DFT results

When CsSe3S3 (space group P1) is calculated with r²SCAN+rVV10, the sphericity of the equilibrium shape is 0.91.
When C10H10Cl2HgN6O2 (space group No. 2) (at a pressure of 6 GPa) is calculated with DD-RSH-CAM, the computed band gap is 4.45 eV.